Compound  Space group  Functional  Remark  Result
rhombohedral Al₅PAs₄  No. 160  HSE  -  unit cell volume (hexagonal axes) 673.0 Å³; number of formula units Z 3
SrZn2GaGe  I4mm  r²SCAN  -  unit cell volume (10 atoms) 200.4 Å³
CoS2  Pa-3  SevenNet-0 (machine-learned potential)  -  unit cell volume (12 atoms) 166.9 Å³
ZrNiSn half-Heusler  -  GGA-PBEsol  doubtful  unit cell volume 223.6 Å³; number of atoms in the cell 12